Simulation summary

Compound	Symmetry	Functional	Result
Sc5TiNi6	Immm	r2SCAN meta-GGA	electron occupation of the 3d subshell per scandium atom 2.0; normalized first moment of the occupied Sc 3d projected density of states about E_F -2.24 eV; electron occupation of the 3d subshell per titanium atom 2.9; normalized first moment of the occupied Ti 3d projected density of states about E_F -2.30 eV; electron occupation of the 3d subshell per nickel atom 8.9; normalized first moment of the occupied Ni 3d projected density of states about E_F -2.19 eV
Tl3Mg2NiF9	No. 164	r²SCAN+U	electron occupation of the 6s subshell per thallium atom 1.9; centre of gravity of the occupied Tl 6s states with respect to the top of the valence band -1.92 eV; electron occupation of the 6p subshell per thallium atom 0.5; centre of gravity of the occupied Tl 6p states with respect to the top of the valence band -3.72 eV; electron occupation of the 3d subshell per nickel atom 8.1; centre of gravity of the occupied Ni 3d states with respect to the top of the valence band -2.71 eV
Sr8Bi3AsI4	No. 166	r²SCAN+rVV10	electron occupation of the 4p subshell per arsenic atom 5.0; centre of gravity of the occupied As 4p states with respect to the top of the valence band -1.11 eV; electron occupation of the 5p subshell per iodine atom 5.7; centre of gravity of the occupied I 5p states with respect to the top of the valence band -4.21 eV
Ba4BiAsO	No. 107	r²SCAN+rVV10	electron occupation of the 5p subshell per barium atom 5.9; centre of gravity of the occupied Ba 5p states with respect to the top of the valence band -13.40 eV; electron occupation of the 6s subshell per bismuth atom 1.8; centre of gravity of the occupied Bi 6s states with respect to the top of the valence band -9.47 eV; electron occupation of the 6p subshell per bismuth atom 4.8; centre of gravity of the occupied Bi 6p states with respect to the top of the valence band -0.95 eV
La2Pd6Ge	No. 12	r2SCAN meta-GGA	electron occupation of the 4s subshell per germanium atom 1.4; normalized first moment of the occupied Ge 4s projected density of states about E_F -9.44 eV; electron occupation of the 4p subshell per germanium atom 2.7; normalized first moment of the occupied Ge 4p projected density of states about E_F -3.69 eV
LiNdTiO4	No. 129	r2SCAN meta-GGA	electron occupation of the 5d subshell per neodymium atom 1.2; centre of gravity of the occupied Nd 5d states with respect to the top of the valence band -2.14 eV; electron occupation of the 3d subshell per titanium atom 2.0; centre of gravity of the occupied Ti 3d states with respect to the top of the valence band -3.34 eV; electron occupation of the 2p subshell per oxygen atom 4.9; centre of gravity of the occupied O 2p states with respect to the top of the valence band -2.10 eV
Hg2MoO3(SeO3)	No. 57	r2SCAN meta-GGA	electron occupation of the 5d subshell per mercury atom 9.9; centre of gravity of the occupied Hg 5d states with respect to the top of the valence band -4.94 eV; electron occupation of the 4d subshell per molybdenum atom 3.4; centre of gravity of the occupied Mo 4d states with respect to the top of the valence band -4.49 eV; electron occupation of the 4p subshell per selenium atom 2.1; centre of gravity of the occupied Se 4p states with respect to the top of the valence band -5.08 eV
Nd4O4Se3	No. 38	r2SCAN meta-GGA	electron occupation of the 5d subshell per neodymium atom 1.4; centre of gravity of the occupied Nd 5d states with respect to the top of the valence band -3.28 eV; electron occupation of the 2p subshell per oxygen atom 4.8; centre of gravity of the occupied O 2p states with respect to the top of the valence band -3.05 eV; electron occupation of the 4p subshell per selenium atom 4.5; centre of gravity of the occupied Se 4p states with respect to the top of the valence band -2.17 eV
ScCo6Ge4Si2	No. 191	r2SCAN meta-GGA	electron occupation of the 4p subshell per germanium atom 3.0; normalized first moment of the occupied Ge 4p projected density of states about E_F -4.26 eV; electron occupation of the 3p subshell per silicon atom 2.7; normalized first moment of the occupied Si 3p projected density of states about E_F -4.59 eV
C5H7Cl2N5	No. 62	r²SCAN+rVV10	electron occupation of the 2p subshell per carbon atom 2.1; centre of gravity of the occupied C 2p states with respect to the top of the valence band -6.15 eV; electron occupation of the 1s subshell per hydrogen atom 0.5; centre of gravity of the occupied H 1s states with respect to the top of the valence band -7.39 eV; electron occupation of the 2p subshell per nitrogen atom 3.3; centre of gravity of the occupied N 2p states with respect to the top of the valence band -5.75 eV
C10H18N2O3	P21	r²SCAN+rVV10	electron occupation of the 2p subshell per nitrogen atom 3.4; centre of gravity of the occupied N 2p states with respect to the top of the valence band -4.43 eV
Zr5ZnIn3	No. 193	r2SCAN meta-GGA	electron occupation of the 5p subshell per indium atom 2.5; normalized first moment of the occupied In 5p projected density of states about E_F -1.90 eV
Ba12Pd5Cu	No. 12	r²SCAN+rVV10	electron occupation of the 5p subshell per barium atom 6.0; normalized first moment of the occupied Ba 5p projected density of states about E_F -14.35 eV; electron occupation of the 4d subshell per palladium atom 9.7; normalized first moment of the occupied Pd 4d projected density of states about E_F -3.04 eV; electron occupation of the 3d subshell per copper atom 9.9; normalized first moment of the occupied Cu 3d projected density of states about E_F -3.13 eV
Ti3Fe8Sn	R3m	r2SCAN meta-GGA	electron occupation of the 5p subshell per tin atom 3.3; normalized first moment of the occupied Sn 5p projected density of states about E_F -3.98 eV
K2LiTlSb2	No. 72	r²SCAN+rVV10	electron occupation of the 3p subshell per potassium atom 6.0; normalized first moment of the occupied K 3p projected density of states about E_F -14.79 eV; electron occupation of the 6s subshell per thallium atom 1.3; normalized first moment of the occupied Tl 6s projected density of states about E_F -6.62 eV; electron occupation of the 6p subshell per thallium atom 1.9; electron occupation of the 5s subshell per antimony atom 1.7
C18H14O	No. 2	r²SCAN+rVV10	electron occupation of the 2p subshell per carbon atom 2.8; centre of gravity of the occupied C 2p states with respect to the top of the valence band -4.72 eV; electron occupation of the 1s subshell per hydrogen atom 0.7; centre of gravity of the occupied H 1s states with respect to the top of the valence band -5.60 eV; electron occupation of the 2p subshell per oxygen atom 4.6; centre of gravity of the occupied O 2p states with respect to the top of the valence band -3.13 eV